DFT results

* Mn₄Zn₉ in I-43m: r²SCAN energy above the ground-state hull 62 meV per atom, energy of cohesion 2.05 eV atom⁻¹, Fermi-level density of states 0.38 per eV per atom, band-structure Sommerfeld coefficient γ_band 11.8 mJ/(mol K²), density ρ 7.21 g/cc
* Zr3Ir2CuZn2Al in Amm2: r²SCAN energy above the ground-state hull 17 meV per atom, energy of cohesion 5.34 eV atom⁻¹, Fermi-level density of states 0.57 per eV per atom, band-structure Sommerfeld coefficient γ_band 12.06 mJ/(mol K²), density ρ 9.66 g/cc, spin-orbit-corrected formation energy per atom -0.697 eV atom⁻¹
* Th3Bi2N2 in C2/m: r²SCAN+rVV10 energy above the ground-state hull 0.0 meV per atom, energy of cohesion 6.33 eV atom⁻¹, Fermi-level density of states 0.03 per eV per atom, band-structure Sommerfeld coefficient γ_band 0.42 mJ/(mol K²), density ρ 10.69 g/cc, spin-orbit-corrected formation energy per atom -1.511 eV atom⁻¹
* V₃Rh₂ in I4/mmm: r²SCAN energy above the ground-state hull 110 meV per atom, energy of cohesion 5.28 eV atom⁻¹, Fermi-level density of states 1.11 per eV per atom, band-structure Sommerfeld coefficient γ_band 13.10 mJ/(mol K²), density ρ 8.82 g/cc
* TaRh in P4/mmm: r²SCAN energy above the ground-state hull 23 meV per atom, energy of cohesion 7.20 eV atom⁻¹, Fermi-level density of states 0.71 per eV per atom, band-structure Sommerfeld coefficient γ_band 3.32 mJ/(mol K²), density ρ 15.1 g/cc, spin-orbit-corrected formation energy per atom -0.504 eV atom⁻¹
* Cs₂PaI₈ in C2/m: r²SCAN+rVV10 energy above the ground-state hull 103 meV per atom, energy of cohesion 2.98 eV atom⁻¹, Fermi-level density of states 0.20 per eV per atom, band-structure Sommerfeld coefficient γ_band 5.2 mJ/(mol K²), density ρ 4.17 g/cc, spin-orbit-corrected formation energy per atom -1.157 eV atom⁻¹
* V12NiGe3 in Pmmm: r²SCAN energy above the ground-state hull 15 meV per atom, energy of cohesion 4.84 eV atom⁻¹, Fermi-level density of states 1.14 per eV per atom, band-structure Sommerfeld coefficient γ_band 43.2 mJ/(mol K²), density ρ 7.03 g/cc
* Mg3IrPt2 in P4/mmm: r²SCAN energy above the ground-state hull 28 meV per atom, energy of cohesion 4.65 eV atom⁻¹, Fermi-level density of states 0.28 per eV per atom, band-structure Sommerfeld coefficient γ_band 4.02 mJ/(mol K²), density ρ 11.99 g/cc, spin-orbit-corrected formation energy per atom -0.679 eV atom⁻¹
* Na2AgPbCl6 in R3: r²SCAN+rVV10 energy above the ground-state hull 48 meV per atom, energy of cohesion 3.06 eV atom⁻¹, Fermi-level density of states 0.26 per eV per atom, band-structure Sommerfeld coefficient γ_band 6.1 mJ/(mol K²), density ρ 3.73 g/cc, spin-orbit-corrected formation energy per atom -1.395 eV atom⁻¹
* Sc₅HfAu₆ in Immm: r²SCAN energy above the ground-state hull 29 meV per atom, energy of cohesion 4.70 eV atom⁻¹, Fermi-level density of states 0.62 per eV per atom, band-structure Sommerfeld coefficient γ_band 17.4 mJ/(mol K²), density ρ 11.27 g/cc, spin-orbit-corrected formation energy per atom -0.819 eV atom⁻¹
* LaRhIn₃ in Pnma: r²SCAN energy above the ground-state hull 37 meV per atom, energy of cohesion 3.96 eV atom⁻¹, Fermi-level density of states 0.52 per eV per atom, band-structure Sommerfeld coefficient γ_band 6.10 mJ/(mol K²), density ρ 8.10 g/cc
* LaOs₂Si₂ in I4/mmm: r²SCAN energy above the ground-state hull 0.0 meV per atom, energy of cohesion 6.66 eV atom⁻¹, Fermi-level density of states 0.42 per eV per atom, band-structure Sommerfeld coefficient γ_band 4.95 mJ/(mol K²), density ρ 10.64 g/cc, spin-orbit-corrected formation energy per atom -0.742 eV atom⁻¹